Calculated properties

[DFT-r2SCAN] Ga3NiSr2Zn4 [P-4m2]: states at the Fermi level = 0.39 per eV per atom